Calculated properties

formula	space group	system	functional	result
PuCe$_3$N$_6$	#2	-	r2SCAN	energy above hull 37 meV/atom; cohesive energy 5.79 eV/atom; density 7.79 g/cm³; formation energy with spin-orbit coupling -1.455 eV/atom
IrFe$_3$Ti$_2$Hf$_2$	#99	SL with (m, n) = (2, 2)	PET-OMat-S (machine-learned potential)	energy of formation -0.5 eV/atom
BaAuGe3	I4mm	-	PBEsol + SOC	resistivity rise at 300 K 0.35 % per K; resistivity at 77 K 3.3 μΩ cm; resistivity of 8nm wire along best of three axes at 300 K 28 μΩ cm; current weighted mean free path at 300 K 11 nm; Drude lifetime at 300 K 11 fs; electronic thermal conductivity by Wiedemann Franz at 300 K 39 W/(m K)
Ag$_2$KSbSe$_4$	#121	-	r2SCAN+rVV10	energy of formation -0.4 eV/atom